{"formula": "TaH2", "sg": "Pnma", "xc": "DFT-r2SCAN", "volume of the unit cell (Z = 4) [Å³]": 92.64}
{"formula": "rhombohedral Mg3CdGeO6", "sg": "R3m, rhombohedral", "xc": "PET-OMat-S (machine-learned potential)", "conventional cell volume (hexagonal axes) [Å³]": 423.1, "number of formula units Z": 3}